- CrCo2 in Cmcm: PBEsol+DMFT linear specific heat coefficient γ 10.824 mJ/(mol K²)
- Mo1 Nb1 Te4 in P-3m1, no. 164, -1% isotropic strain within the (0001) plane: PBEsol+DMFT linear specific heat coefficient γ 10.302 mJ/(mol K²)
- Co4Ni3Ga in I4/mmm: PBEsol+DMFT linear specific heat coefficient γ 115.44 mJ/(mol K²)
- B2 Cr1 W1 in I41md, no. 109, (100) surface plane, 4.5 Å thin film: PBEsol+DMFT linear specific heat coefficient γ 17.460 mJ/(mol K²)
- Al4 Co3 Ni1 in Im-3m, no. 229: PBEsol+DMFT linear specific heat coefficient γ 25.112 mJ/(mol K²)
- B1 Co2 in P63/mmc, no. 194, at the lattice parameters of Pt2B: PBEsol+DMFT linear specific heat coefficient γ 58.71 mJ/(mol K²) [lab value: unstrained B1 Co2 (I4/mcm): Sommerfeld coefficient 13.401 mJ/(mol K²)]
- Ti3VCo4 in P4/mmm, (110) surface, 4.1 Å film: PBEsol+DMFT linear specific heat coefficient γ 23.672 mJ/(mol K²)
- Nb1 Ti5 Zn6 in Immm, no. 71, (001) surface plane, 11.9 Å thin film: PBEsol+DMFT linear specific heat coefficient γ 39.42 mJ/(mol K²)
- Te2 Ti1 in P63mc, no. 186: PBEsol+DMFT linear specific heat coefficient γ 4.818 mJ/(mol K²)
- Cu5 Ni1 in P-3m1, no. 164, (11-20) surface plane, 3.8 Å thin film: PBEsol+DMFT linear specific heat coefficient γ 13.404 mJ/(mol K²)
- L12 PtNi3 in Pm-3m, +1.2% shear strain between [110] and [001]: PBEsol+DMFT linear specific heat coefficient γ 41.16 mJ/(mol K²)
- N2 Sc3 Sn2 Ti1 in P3m1, no. 156, +1.6% isotropic strain within the (0001) plane: PBEsol+DMFT linear specific heat coefficient γ 8.824 mJ/(mol K²)
- TaMoW2 in Fm-3m: PBEsol+DMFT linear specific heat coefficient γ 4.416 mJ/(mol K²)
- KRuO3 in R-3, +3% biaxial strain in the (0001) plane: PBEsol+DMFT linear specific heat coefficient γ 4.930 mJ/(mol K²)
- Fe1 Si2 in P4/mmm, no. 123, (110) surface plane, 5.7 Å thin film: PBEsol+DMFT linear specific heat coefficient γ 9.897 mJ/(mol K²)
- Co1 Ta1 W6 in P4/mmm, no. 123: PBEsol+DMFT linear specific heat coefficient γ 37.328 mJ/(mol K²)
- Fe1 Pd1 Pt1 Te6 in P312, no. 149: PBEsol+DMFT linear specific heat coefficient γ 17.181 mJ/(mol K²)
- Mo2 Nb2 V3 in R-3m, no. 166, (10-11) surface plane, 7.5 Å thin film: PBEsol+DMFT linear specific heat coefficient γ 21.140 mJ/(mol K²)
- Mo3 S2 Se2 in C2/m, no. 12: PBEsol+DMFT linear specific heat coefficient γ 18.445 mJ/(mol K²)
- Mo1 Se1 Te5 V2 in Cm, no. 8: PBEsol+DMFT linear specific heat coefficient γ 33.975 mJ/(mol K²)
- S1 V1 in P-6m2, no. 187, at the lattice parameters of TiS: PBEsol+DMFT linear specific heat coefficient γ 8.414 mJ/(mol K²)
- HfCr2C2 in R-3m, on the lattice of HfW2C2: PBEsol+DMFT linear specific heat coefficient γ 39.045 mJ/(mol K²)
- Co1 Mn3 in Pm-3m, no. 221: PBEsol+DMFT linear specific heat coefficient γ 23.112 mJ/(mol K²)
- N1 Nb1 Ta1 in P4/nmm, no. 129: PBEsol+DMFT linear specific heat coefficient γ 4.266 mJ/(mol K²)